Compound  Symmetry  Theory  Result
stangersite (SnGeS3)  P21/c  DFT-PBE  conventional cell volume 558.0 Å³; number of atoms in the cell 20; volume per atom 27.90 Å³
rubidium thorium gold selenide (Rb$_{2}$ThAu$_{2}$Se$_{4}$)  No. 12  DFT-PBEsol  conventional cell volume (18 atoms) 499.2 Å³
CaPb2Se3  Immm  DFT-PBEsol  conventional cell volume (12 atoms) 331.1 Å³
Ag2AlGaSSe3  P1  DFT-PBEsol  conventional cell volume 185.4 Å³; number of formula units Z 1
intermetallic Hf$_{2}$Co$_{3}$Al  No. 166  AM05  conventional cell volume (hexagonal axes) 245.1 Å³; number of formula units Z 3
sodium zinc sulfide (Na$_{2}$ZnS$_{2}$)  No. 72  DFT-r2SCAN  conventional cell volume (Z = 4) 417.0 Å³
Cu2ZnGaTe4  Fmm2  DFT-PBEsol  conventional cell volume 841.8 Å³; number of formula units Z 4; volume per atom 26.31 Å³
K2PbSb2  Ibam  DFT-r2SCAN  conventional cell volume 839.2 Å³; number of atoms in the cell 20
CuPt  P-6m2  BLYP  conventional cell volume (2 atoms) 30.00 Å³
Na4Ag2SbBi  Amm2  BEEF-vdW  conventional cell volume 446.3 Å³; number of atoms in the cell 16
AlBP2  P-6m2  DFT (LDA)  conventional cell volume 77.35 Å³; number of formula units Z 1; volume per atom 19.34 Å³
Al$_{4}$N$_{3}$F$_{3}$  No. 5  DFT-PBE  conventional cell volume 200.5 Å³; number of formula units Z 2
Ag$_{2}$CdSnS$_{3}$Se  No. 8  DFT-PBEsol  conventional cell volume 392.7 Å³; number of atoms in the cell 16; volume per atom 24.55 Å³
Pb$_{4}$MgSe$_{2}$Te$_{3}$  No. 160  DFT-r2SCAN  conventional cell volume (hexagonal axes, 30 atoms) 926.9 Å³; volume per atom 30.90 Å³
β-tungsten monoboride  No. 63  DFT-r2SCAN  conventional cell volume (8 atoms) 82.80 Å³; volume per atom 10.35 Å³
indium gallium aluminum phosphide (InGa$_{2}$AlP$_{4}$)  No. 8  DFT-r2SCAN  conventional cell volume 345.6 Å³; number of atoms in the cell 16